Simulation summary

crystal, symmetry, system, method, result
CdZnGe2P4, I-4, "interstitial H, in the growth that favours it most", r2SCAN with HSE06 band edges, formation energy with Fermi level in mid gap 1.57 eV
monoclinic Pa2SeBr8, C2/m, -, r2SCAN+rVV10, formation energy -1.49 eV per atom
Zn3BeTe4, I-42m, -, r2SCAN+rVV10, mean phonon frequency (Zn) 143 cm-1; mean phonon frequency (Be) 417 cm-1; mean phonon frequency (Te) 118 cm-1
triclinic C9H10N3O9Sm, P-1, -, r2SCAN+rVV10, electron mass within layers 7.9 m_e; electron density of states mass 6.2 m_e; effective density of conduction states at 300 K 3.9e+20 per cm³; distance to the next conduction band 0.01 eV; hole mass 9.0 m_e; hole mass within layers 6.1 m_e